At the PBEsol level, Al$_{2}$Cd in Fm$\bar{3}$m, no. 225 shows a lowest zone-centre optic mode frequency (negative when imaginary) of 201.5 cm-1.
At the r2SCAN level, IrRuZn in I4mm, no. 107 shows a ⟨V$_{Bader}$⟩(Ru) of 14.3 Å³, a ⟨V$_{Bader}$⟩(Ir) of 16.0 Å³ and a ⟨V$_{Bader}$⟩(Zn) of 11.4 Å³.
At the HSE06 level, O$_{11}$Sr$_{4}$Ti$_{4}$ in Amm2, no. 38 shows a max abs(m) in Ti atomic spheres of 0.27 Bohr magnetons.
According to r2SCAN, PtRu$_{5}$Sc$_{6}$ in Cmmm, no. 65 has a Sc 3d PDOS at E$_{F}$ (states/eV/Sc atom) of 0.42, a Ru 4d PDOS at E$_{F}$ (states/eV/Ru atom) of 0.42 and a Pt 5d PDOS at E$_{F}$ (states/eV/Pt atom) of 0.12.
According to r2SCAN, BNi$_{3}$Pd$_{3}$Si$_{2}$ in P$\bar{6}$2m, no. 189 has a total magnetic moment per atom of 0.0 Bohr magnetons per atom.
At the r2SCAN+rVV10 level, Bi$_{3}$I$_{6}$Te$_{2}$Tl in C2, no. 5 shows a G of 5 GPa and a Young's modulus of elasticity of 14 GPa.
At the r2SCAN level, AuS$_{2}$Y$_{4}$ in Cmcm, no. 63 shows an avg. Bader charge (Y) of 1.57 e, an avg. Bader charge (Au) of -2.63 e and an avg. Bader charge (S) of -1.75 e.
At the r2SCAN with HSE06 band edges level, C on the O site in delafossite CuGaO$_{2}$ (growth conditions giving the lowest defect formation energy) shows a formation energy in the +1 charge state with the Fermi level at the valence band maximum of 6.74 eV, a formation energy in the 0 charge state with the Fermi level at the valence band maximum of 6.58 eV, a formation energy in the -1 charge state with the Fermi level at the valence band maximum of 7.80 eV and a formation energy in the -2 charge state with the Fermi level at the valence band maximum of 9.62 eV.